Computed values

Q: What does r²SCAN give for LaRb5O4 [Pmmn]?
A: The volume of the conventional unit cell (Z = 2) is 527.6 Å³.

Task: estimate the PET-OMAD-S (machine-learned potential) result for K2AgInCl6 [Fm-3m].
Answer: volume of the conventional unit cell 1082 Å³ and number of atoms in the cell 40

Task: estimate the r²SCAN result for Cu3BiS3 [P2_12_12_1].
Answer: volume of the conventional unit cell 538.2 Å³ and number of atoms in the cell 28

Task: estimate the TPSS result for PtAg3 [P4/mmm].
Answer: volume of the conventional unit cell (4 atoms) 66.00 Å³ and volume per atom 16.50 Å³

Task: estimate the HSE result for GaAuBi2 [R3m].
Answer: volume of the conventional unit cell (hexagonal axes) 386.9 Å³, number of atoms in the cell 12 and volume per atom 32.24 Å³

Q: What does r2SCAN+rVV10 give for ThBaBr6 [C2/m]?
A: The volume of the conventional unit cell (Z = 4) is 1078 Å³.

Task: estimate the r²SCAN result for Ca2ReH7 [Imm2].
Answer: volume of the conventional unit cell 210.4 Å³ and number of formula units Z 2

Q: What does PBEsol+D3 give for Al2NP [R3m]?
A: The volume of the conventional unit cell (hexagonal axes) is 178.6 Å³ and the number of formula units Z is 3.